Within PET-OMat-S (machine-learned potential), Cr$_{4}$TiHf in F$\bar{4}$3m, No. 216 (superlattice with a 1 + 1 repeat) is found to have a Debye temperature derived from elastic moduli of 362.8 K.

InSiGe$_{2}$C$_{3}$N in Pm, No. 6 was studied in PET-MAD-S 1.6+D3(BJ) (machine-learned potential), where its Debye temperature derived from elastic moduli equals 675.6 K.

Within DFT-r2SCAN, Cu2NiSn3 in Cmmm is found to have a Debye temperature derived from elastic moduli of 263.6 K.

SbTe$_{5}$ in P2/m, No. 10 was studied in DFT (LDA), where its Debye temperature derived from elastic moduli equals 146.9 K.

VNbNa$_{2}$S$_{4}$ in P$\bar{6}$m2, No. 187 was studied in DFT-PBEsol, where its Debye temperature derived from elastic moduli equals 474.6 K.

Within DFT-PBEsol, RuLaGeSi in P2$_{1}$/m, No. 11 is found to have a Debye temperature derived from elastic moduli of 354.5 K.

CuPdLa$_{2}$ in P4/mmm, No. 123 was studied in DFT-HSE06, where its Debye temperature derived from elastic moduli equals 175.0 K.

Within DFT-PBEsol, Mo$_{3}$Ta$_{5}$ in Pmm2, No. 25 is found to have a Debye temperature derived from elastic moduli of 316.2 K.

YAuO$_{2}$ in R$\bar{3}$m, No. 166 was studied in SevenNet-l3i5 (machine-learned potential), where its Debye temperature derived from elastic moduli equals 228.4 K.

Within LDA+U, MgMoTeO$_{6}$ (magnesium telluromolybdate) in P312, No. 149 is found to have a Debye temperature derived from elastic moduli of 493.7 K.

Ga$_{2}$NaLiS$_{4}$ in I$\bar{4}$, No. 82 was studied in DFT-PBEsol, where its Debye temperature derived from elastic moduli equals 274.7 K.

Be$_{2}$RbF$_{5}$ in C2, No. 5 was studied in DFT-PBEsol, where its Debye temperature derived from elastic moduli equals 291.8 K.

YTlSTe in R3m was studied in DFT (LDA), where its Debye temperature derived from elastic moduli equals 189.2 K.

Within DFT-r2SCAN, In$_{2}$S$_{3}$ (indium sulphide) in C2/m, No. 12 is found to have a Debye temperature derived from elastic moduli of 296.4 K.

FrLuTe2 in P63/mmc was studied in DFT-PBEsol, where its Debye temperature derived from elastic moduli equals 155.0 K.

HgAg$_{2}$SiS$_{4}$ in I$\bar{4}$2m, No. 121 was studied in DFT-PBEsol, where its Debye temperature derived from elastic moduli equals 218.5 K.